Simulation summary

- quartz (silica) (P3_121), -1.2% biaxial strain in the (0001) plane: DFT-PBEsol min. optical phonon freq. at Γ (imag. as negative) 124.6 cm-1, average κL at room temperature 6.147 W/(m K), lattice thermal conductivity perpendicular to the c axis at room temperature 4.668 W/(m K), c-axis lattice thermal conductivity at room temperature 9.107 W/(m K), mean κ_lat of the monoisotopic crystal at room temperature 6.160 W/(m K) [measured: unstrained SiO2 (quartz, P3121): thermal conductivity 9 W/(m K), thermal conductivity 7.25 W/(m K) (in the basal plane, 273 K), thermal conductivity 12.6 W/(m K) (single crystal, along c, 298 K)]
- bromide of Millon's base (Hg2NBr): r²SCAN+D4 ρ 7.79 g cm⁻³, decomposition energy ΔEd (compound minus competing phases) 474 meV atom⁻¹
- ScAgSn (F-43m): DFT-PBEsol density of states N(E) averaged over approximately EF ± 0.2 eV 0.147 states/eV per atom
- MnFeNbO6 (Pna2_1): r²SCAN+U ρ 4.78 g cm⁻³, decomposition energy ΔEd (compound minus competing phases) 82 meV atom⁻¹
- hcp silver, at 1.5 GPa: EAM (force field) min. optical phonon freq. at Γ (imag. as negative) 80.51 cm-1
- NiPdBe2 (Fm-3m): DFT-r2SCAN bulk resistivity at room temperature 9.2 μΩ-cm
- Hf3Ir5B2 (P4/mbm): DFT-r2SCAN ΔHf -0.89 eV per atom
- Na2LiY3S6 (C2/m): DFT-PBEsol ΔHf -1.89 eV per atom